DFT results

Formula & Space group & Method & Remark & Result \\
\hline
YLaNa2Se4 & P2/m, monoclinic & MACE-MPA-0 (machine-learned potential) & - & volume of the conventional unit cell 222.0 Å³; number of formula units Z 1 \\
Li5CrNi4O10 & R-3m & PBE+U & - & volume of the conventional unit cell (hexagonal axes) 529.2 Å³; number of formula units Z 3 \\
VAu5O4 & P-1, triclinic & r2SCAN+U & - & volume of the conventional unit cell (20 atoms) 334.2 Å³; volume per atom 16.71 Å³ \\
CoTa & R-3m, rhombohedral & r2SCAN meta-GGA & - & volume of the conventional unit cell (hexagonal axes, 78 atoms) 1088 Å³; volume per atom 13.95 Å³ \\
BiTl5O4 & C2/m, monoclinic & optB86b-vdW & - & volume of the conventional unit cell (20 atoms) 423.4 Å³ \\
IrCo & P-6m2, hexagonal & r2SCAN meta-GGA & - & volume of the conventional unit cell (Z = 1) 25.78 Å³ \\
Al2RhFe & P4/mmm, tetragonal & r2SCAN meta-GGA & - & volume of the conventional unit cell (Z = 1) 49.29 Å³ \\
GaIrNbLi & F-43m, cubic & r2SCAN meta-GGA & - & volume of the conventional unit cell 229.9 Å³; number of formula units Z 4; volume per atom 14.37 Å³ \\
Zn5In2Te6Se2 & Cm & PET-OMAD-S+D3(BJ) (machine-learned potential) & - & volume of the conventional unit cell (30 atoms) 825.7 Å³ \\
SnHg4Se5 & I4/mmm, tetragonal & HSE06 hybrid DFT & - & volume of the conventional unit cell 481.6 Å³; number of atoms in the cell 20 \\
rutile vanadium dioxide & - & MACE-MPA-0 (machine-learned potential) & doubtful: it relaxed to a cell whose proportions differ from the given one's by over 8% & volume of the conventional unit cell (6 atoms) 62.02 Å³ \\
TaCaN2 & Fd-3m, cubic & r2SCAN meta-GGA & - & volume of the conventional unit cell (64 atoms) 769.3 Å³; volume per atom 12.02 Å³ \\